Within DFT-HSE06, trigonal barium metatantalate in #162 is found to have a formation energy of -3.12 eV/atom.
Within DFT-r2SCAN, YAuGeS3 in Cmcm is found to have a volume of 22.8 Å³/atom.